NiIrGa (C2/m); DFT-r2SCAN; elastic constant (C11): 322 GPa; elastic constant (C12): 202 GPa; elastic constant (C13): 144 GPa; elastic constant (C22): 316 GPa; elastic constant (C23): 168 GPa; elastic constant (C33): 395 GPa
Ca2NiSn2 (C2/m, no. 12); DFT-r2SCAN; elastic constant (C44): 34.0 GPa; elastic constant (C55): 35.6 GPa; elastic constant (C66): 26.4 GPa; elastic constant (C15): -1.5 GPa; elastic constant (C25): 7.9 GPa; elastic constant (C35): -3.3 GPa
BaCa2LaTe4 (P2/m, no. 10); r2SCAN+rVV10; elastic constant (C11): 74.0 GPa; elastic constant (C12): 23.0 GPa; elastic constant (C13): 31.6 GPa; elastic constant (C22): 73.0 GPa; elastic constant (C23): 33.0 GPa; elastic constant (C33): 64.4 GPa
Ca2ZnAsP (P21/m); DFT-r2SCAN; elastic constant (C44): 24.6 GPa; elastic constant (C55): 35.9 GPa; elastic constant (C66): 31.6 GPa; elastic constant (C15): 2.9 GPa; elastic constant (C25): -2.5 GPa; elastic constant (C35): -1.5 GPa
Cu2O2Pb (C2/c, no. 15); DFT-r2SCAN; elastic constant (C44): 22.9 GPa; elastic constant (C55): 25.1 GPa; elastic constant (C66): 18.0 GPa; elastic constant (C15): -21.0 GPa; elastic constant (C25): -13.2 GPa; elastic constant (C35): -8.2 GPa
Ag7CoF12 (P-1, no. 2); r2SCAN+U; elastic constant (C11): 52.8 GPa; elastic constant (C12): 47.9 GPa; elastic constant (C13): 43.4 GPa; elastic constant (C22): 114 GPa; elastic constant (C23): 61.0 GPa; elastic constant (C33): 95.6 GPa
PtSb2Sr (Cmcm, no. 63); r2SCAN+rVV10; elastic constant (C44): 16.8 GPa; elastic constant (C55): 21.4 GPa; elastic constant (C66): 27.1 GPa
Ag5Ba2Se6Y (C2/m, no. 12); r2SCAN+rVV10; elastic constant (C44): 14.8 GPa; elastic constant (C55): 21.5 GPa; elastic constant (C66): 28.3 GPa; elastic constant (C15): 5.5 GPa; elastic constant (C25): -1.1 GPa; elastic constant (C35): 15.9 GPa